| Crystal | Space group | Method | Remark | Result |
|---|---|---|---|---|
| NiLuSi$_{2}$ | No. 63 | r2SCAN meta-GGA | - | cell volume (16 atoms) 246.6 Å³ |
| RhSb2 | P21/c | r2SCAN meta-GGA | - | cell volume (12 atoms) 265.9 Å³; volume per atom 22.16 Å³ |
| Au | No. 139 | DFT-LDA | - | cell volume (2 atoms) 34.03 Å³; volume per atom 17.01 Å³ |
| IrTi$_{3}$N | No. 63 | r2SCAN meta-GGA | - | cell volume 268.6 Å³; number of atoms in the cell 20; volume per atom 13.43 Å³ |
| SnW$_{3}$Se$_{8}$ | No. 25 | GFN1-xTB (tight binding) | - | cell volume 233.3 Å³; number of formula units Z 1 |
| Nb$_{3}$Ti$_{3}$C$_{4}$ | No. 156 | HSE06 hybrid DFT | - | cell volume (10 atoms) 127.7 Å³ |
| LiNaTe$_{2}$ | No. 194 | GGA-PBEsol | - | cell volume 219.0 Å³; number of formula units Z 2 |
| SnNi$_{2}$O$_{4}$ | No. 227 | r2SCAN+rVV10 | not the ground state | cell volume (Z = 8) 615.0 Å³ |
| YLaO$_{3}$ | No. 73 | HSE06 hybrid DFT | - | cell volume 1320 Å³; number of atoms in the cell 80 |
| A15 PtTa$_{3}$ | - | HSE06 hybrid DFT | - | cell volume (8 atoms) 137.5 Å³ |
| Ti$_{5}$RbO$_{8}$ | No. 12 | r2SCAN meta-GGA | - | cell volume (28 atoms) 332.1 Å³ |
| CeCuOS | P4/nmm | GGA-PBEsol | - | cell volume 122.7 Å³; number of formula units Z 2 |